DFT results

Os4UY3 (#229) by r2SCAN => conventional cell volume (16 atoms) 312.6 Å³
MoLaO4 (#15) by HSE06 => cell volume V 327.8 Å³, number of atoms in the cell 24
Cd2Pt4Y3Ca (#5) by PET-OMAD-S (machine-learned potential) => cell volume V 424.6 Å³, number of atoms in the cell 20
Sc3TlC (Pm-3m) by PBE => cell volume (Z = 1) 94.57 Å³
In2SiGeO7 (#74) by PBE => volume of the conventional unit cell 457.9 Å³, number of atoms in the cell 44
YbK2Cl4 (#139) by HSE06 => conventional cell volume (14 atoms) 467.8 Å³
spinel zinc ferrite (#227) by r2SCAN => unit cell volume (56 atoms) 597.5 Å³
Ni2HfSi3 (#115) by r²SCAN+rVV10 => unit cell volume 87.62 Å³, number of atoms in the cell 6